magnesium metasilicate ilmenite, H<sub>i</sub> by r2SCAN with HSE06 band edges -> ZPL energy for hole capture by the -1 charge state 5.53 eV, Franck–Condon relaxation energy on hole trapping by the -1 charge state 2.72 eV, mean phonon energy ħω for hole capture at q = -1 90 meV, S (Huang–Rhys, lower bound) for h⁺ capture at q = -1 30.1, classical barrier height E<sub>b</sub> for nonradiative h⁺ capture at q = -1 0.73 eV, emission peak energy for radiative hole capture in charge state -1 2.81 eV
SrPdBi2 (Cmcm) by r2SCAN+rVV10 -> Pd–Bi nearest-neighbor distance 2.68 angstrom, Sr–Bi nearest-neighbor distance 3.54 angstrom
tetragonal Ru<sub>4</sub>Ga<sub>3</sub>Sn (P4/mmm, no. 123), ruthenium-99 Mössbauer spectra by DFT (r2SCAN) -> isomeric shift of ruthenium referred to Ru metal -0.65 mm/s, quadrupolar coupling constant at the Ru nucleus -0.03 mm/s, V<sub>zz</sub> at the Ru nucleus -0.41 ×10²¹ V/m², η<sub>Q</sub>(Ru) 0.01
hexagonal VCu<sub>3</sub> (P6<sub>3</sub>/mmc, no. 194) by SevenNet-0 (machine-learned potential) (remark: without LO-TO splitting) -> highest optical phonon frequency at Γ 266 cm^-1
orthorhombic InCrS<sub>3</sub> (Cmc2<sub>1</sub>, no. 36) by r2SCAN+rVV10 -> ΔH<sub>f</sub> -0.85 eV per atom
tetragonal Sc<sub>2</sub>Cu<sub>2</sub>In (P4<sub>2</sub>/mnm, no. 136) by DFT (r2SCAN) -> volume-normalized absorption cross section of a small nanosphere in water (400–700 nm) 19 μm²/μm³, volume-normalized absorption cross section of a small nanosphere in water (700–1350 nm) 5.9 μm²/μm³
rhombohedral Sc<sub>4</sub>Rh<sub>2</sub>Ga (R-3m, no. 166) by DFT (r2SCAN) -> average volume of scandium atoms by Bader partitioning 12.0 Å3, average volume of rhodium atoms by Bader partitioning 31.9 Å3, average volume of gallium atoms by Bader partitioning 21.8 Å3
CuAu-ordered copper aluminum disulfide, (112) surface plane, CuAlS<sub>2</sub> termination above CuAlS<sub>2</sub>, from the bulk band edges by hybrid DFT (HSE06) -> surface ionisation energy 6.19 eV
hexagonal Ti<sub>2</sub>InN (0001) on cubic PbSe (100) by r2SCAN+rVV10 -> d<sub>min</sub> (film–substrate) 2.47 angstrom, dipole-induced potential shift at the interface 0.43 eV
tetragonal Sc<sub>3</sub>Ir<sub>5</sub>Si<sub>2</sub> (P4/mbm, no. 127) by DFT (r2SCAN) -> intensity reflection coefficient at 450 nm 46 %, intensity reflection coefficient at 550 nm 48 %, intensity reflection coefficient at 633 nm 59 %, intensity reflection coefficient at 650 nm 60 %
cubic Mg<sub>6</sub>GeO<sub>8</sub> (Fm-3m, no. 225), p-type conduction by HSE06 + spin-orbit coupling -> 600 K Seebeck coefficient when doped to 1e+18 carriers per cubic centimeter 858 μV K⁻¹, 600 K Seebeck coefficient when doped to 1e+19 carriers per cubic centimeter 660 μV K⁻¹, 600 K Seebeck coefficient when doped to 1e+20 carriers per cubic centimeter 462 μV K⁻¹, 600 K Seebeck coefficient when doped to 1e+21 carriers per cubic centimeter 265 μV K⁻¹
tetragonal ordered Mg<sub>0.4</sub>Cd<sub>0.6</sub>Te<sub>0.2</sub>S<sub>0.8</sub> (I-4m2, no. 119) by r2SCAN+rVV10 -> shear modulus μ 16.1 GPa, Young modulus 44.2 GPa, Poisson's ratio (μ) 0.37, D<sub>calc</sub> 4.16 g cm⁻³, bulk modulus under hydrostatic loading 56.2 GPa, A^U 1.2
monoclinic barium cerium niobate (C2/m, no. 12) by r2SCAN+U -> electron band mass 0.88 mₑ
monoclinic Y<sub>2</sub>Mg<sub>2</sub>Cu<sub>3</sub> (C2/m, no. 12) by DFT (r2SCAN) -> Y 4d PDOS per atom integrated over occupied states 2.4, barycentre of the filled part of the Y 4d band referenced to the Fermi energy -1.64 eV, Cu 3d PDOS per atom integrated over occupied states 9.8, barycentre of the filled part of the Cu 3d band referenced to the Fermi energy -3.24 eV
wollastonite-2M (calcium metasilicate), (001) surface plane, O termination above Ca and SiO, from the bulk band edges by hybrid DFT (HSE06) -> surface electron affinity χ 0.64 eV
trigonal ordered Ge<sub>0.75</sub>Si<sub>0.25</sub>O<sub>2</sub> (P3<sub>2</sub>21, no. 154) by DFT (r2SCAN) -> lattice contribution to the thermal conductivity along a at 300 K (Boltzmann transport, r2SCAN functional) 3.62 W/m·K, lattice contribution to the thermal conductivity along b at 300 K (Boltzmann transport, r2SCAN meta-GGA) 3.62 W/m·K, lattice thermal conductivity κ<sub>L</sub> in the c direction at 300 K from the phonon BTE with the r2SCAN functional 8.70 W/m·K, r2SCAN BTE mean free path Λ<sub>50</sub> at 50% thermal conductivity accumulation at 300 K 48.9 nm, isotopically pure average lattice thermal conductivity at 300 K (r2SCAN, BTE) 5.41 W/m·K, Γ<sub>4ph</sub>/Γ<sub>total</sub> of heat-carrying phonons at 300 K (r2SCAN, BTE) 24.0 %